[r2SCAN+rVV10] HfMoCo2Si2 in Pmn21: unit cell volume = 157.4 Å³, number of atoms in the cell = 12
[DFT (PBE)] Ga3Al3NP5 in Cm: unit cell volume = 458.9 Å³, number of formula units Z = 2
[r2SCAN+SOC] HfZrN2 in P-6m2: unit-cell volume = 47.29 Å³, number of formula units Z = 1, volume per atom = 11.82 Å³
[r2SCAN+rVV10] BaSrPrNbO6 in P-1: unit-cell volume = 307.8 Å³, number of atoms in the cell = 20
[r2SCAN+D3(BJ)] C4Br2F6Te in C2/c: unit cell volume = 955.0 Å³, number of atoms in the cell = 52
[DFT (r2SCAN)] Hf2N in I41/amd: cell volume V (Z = 4) = 185.1 Å³
[r2SCAN+U] K3MoO5 in I4/mcm: volume of the unit cell (Z = 4) = 648.4 Å³
[DFT (PBEsol)] VMo2 in P21/m: cell volume = 87.35 Å³, number of atoms in the cell = 6